[r²SCAN] TbCoSi3 (#107): d_NN(Co–Si) = 2.20 Å, d_NN(Tb–Si) = 2.95 Å
[r²SCAN] FeRhIr3B3 (Pmmm): iron 3d density of states at the Fermi energy per eV per iron atom = 0.63, rhodium 4d density of states at the Fermi energy per eV per rhodium atom = 0.39, iridium 5d density of states at the Fermi energy per eV per iridium atom = 0.37, boron 2p density of states at the Fermi energy per eV per boron atom = 0.10
[r²SCAN+rVV10] C6H15BrN3NaO3 (#159): phonon free energy F_ph(50 K) = 224 meV atom⁻¹, phonon free energy F_ph(100 K) = 223 meV atom⁻¹, phonon free energy F_ph(200 K) = 218 meV atom⁻¹, phonon free energy F_ph(298 K) = 210 meV atom⁻¹, phonon free energy F_ph(600 K) = 165 meV atom⁻¹, phonon free energy F_ph(1000 K) = 70 meV atom⁻¹
[r²SCAN] Sc4SnSbN (#63): shear modulus of elasticity = 49.1 GPa, modulus of elasticity = 125 GPa, Poisson's ratio ν = 0.27, density = 5.08 g cm⁻³, bulk modulus (K) = 91.6 GPa, universal anisotropy index A^U = 0.97
[r²SCAN] Mg5TiAu6 (#71): V_zz at the Ti nucleus = -1.11 ×10²¹ V/m², Ti NQCC (absolute value) = 6.63 MHz, highest zero-field quadrupole resonance frequency of the Ti nuclei = 1.42 MHz
[r²SCAN] LaYSi3 (Cmcm): resistivity–mean free path product along the worst axis = 38.2 ×10⁻¹⁶ Ω m²
[r²SCAN] Zr2Ni12P7 (#174): formation energy from the elements = -0.8 eV per atom
[r²SCAN] Pd2Au5In (#55): g(E_F) = 0.25 per eV per atom
[r²SCAN+rVV10] Ti3WSe3Te5 (#156): density = 6.529 g cm⁻³, average nearest-neighbor distance = 2.666 Å, length of lattice vector a = 3.595 Å, c = 27.33 Å, avg. NN distance at the W site (6 neighbors) = 2.668 Å
[r²SCAN] Cu4Al3 (#160), (11-20) slab, 5.4 Å film: specific surface energy = 1.3 J/m^2
[r²SCAN] Ti12Nb6Ir (#148): intensity reflection coefficient at 450 nm = 60 %, intensity reflection coefficient at 550 nm = 62 %, intensity reflection coefficient at 633 nm = 64 %, intensity reflection coefficient at 650 nm = 65 %
[r²SCAN] Ag2SO4 (#121): position of the strongest Raman peak = 955 cm⁻¹, area percentage of the strongest Raman peak = 64, scattering efficiency per unit path length and solid angle of the strongest Raman peak = 200 ×10⁻⁹ per cm per sr, Raman efficiency (total) = 320 ×10⁻⁹ per cm per sr, orientationally averaged clamped-ion permittivity = 3.12
[MACE-MPA-0 (machine-learned potential)] MgZn6O7 (#44), point defect V_Zn[0] (site 2 of 3), 28-atom cell, from the pure elements: ΔE_f = 4.8 eV
[r²SCAN] Ti2Mo4Ga3C3 (#15): V_zz at the Ti nucleus = -0.75 ×10²¹ V/m², EFG asymmetry parameter η at the Ti site = 0.63, Ti NQCC (absolute value) = 4.46 MHz, highest zero-field quadrupole resonance frequency of the Ti nuclei = 0.917 MHz
[r²SCAN] FrTl2NbS4 (#121), -0.8% uniaxial strain along [110]: theoretical minimum direct band gap = 2.830 eV
[r²SCAN+rVV10] Fm-3m Rb2PtCl6 (110)/P-4m2 Si3Ge (112) [diamond structure (110)] stack: work of separation = 0.65 J/m^2, minimum interfacial distance = 2.11 Å, interface dipole barrier = 1.22 eV